DFT results

PBEsol predicts that Ti5Se4 (I4/m) has a unit-cell volume (Z = 2) of 315.3 Å³.
r2SCAN+rVV10 gives Mg2CdBe2Te5 (Cc) a unit cell volume (40 atoms) of 1149 Å³.